Simulation summary

Zr5W6B6 [P2_1/m, no. 11], spin polarization neglected
functional: r2SCAN
formation energy: -0.50 eV per atom

Ge3S2SeTe3 [R3, no. 146], constrained to the Hf3S2SeTe3 lattice
functional: rVV10
lowest optical phonon at the zone centre (negative if imaginary): -85.62 cm⁻¹